Simulation summary

r²SCAN+U gives Ca2FeAl2Si3O12(OH) in P21/m a formation energy of -3.02 eV atom⁻¹. As measured, Ca2FeAl2Si3O12(OH) (P21/m) has a formation enthalpy of -6462 kJ/mol, or -3.0442 eV/atom (epidote, 298 K, equilibrium octahedral order/disorder state).
r²SCAN+rVV10 predicts that (NH4)2NbOF5 in C2/c has a formation energy of -1.69 eV atom⁻¹.
HSE06 predicts that Ga6P2As3Sb in P3m1, trigonal (remark: doubtful: it includes the strain energy of another functional's geometry) has a formation energy of -0.40 eV atom⁻¹.
r²SCAN+rVV10 gives Cs2HgSn3Br8 in R3m, rhombohedral a formation energy of -1.02 eV atom⁻¹.